MACE-MPA-0 (machine-learned potential) predicts that wurtzite ZnS has a unit-cell volume (4 atoms) of 81.09 Å³. r2SCAN predicts that Al2TaO5 (Pnnm, No. 58) has a unit-cell volume (32 atoms) of 389.4 Å³. r²SCAN+rVV10 predicts that Y4TiSb5 (R-3m, No. 166) has a unit-cell volume (hexagonal axes, 120 atoms) of 3362 Å³. SevenNet-0 (machine-learned potential) gives TaNb3W2Mo6 (Immm) a unit-cell volume of 400.2 Å³, a number of formula units Z of 2 and a volume per atom of 16.67 Å³. r²SCAN+rVV10 gives C13H16N2O9 (P2_1, No. 4) a unit-cell volume (Z = 2) of 682.4 Å³. rMS-RPBEl predicts that Ta3W2 (I4/mmm, No. 139) has a unit-cell volume (Z = 2) of 168.7 Å³ and a volume per atom of 16.87 Å³. vdW-DF-cx gives ZnSnO3 (Amm2, No. 38) a unit-cell volume of 167.2 Å³, a number of atoms in the cell of 10 and a volume per atom of 16.72 Å³. r²SCAN+rVV10 predicts that C16H20N2O8 (P-1, No. 2) has a unit-cell volume (Z = 1) of 386.9 Å³.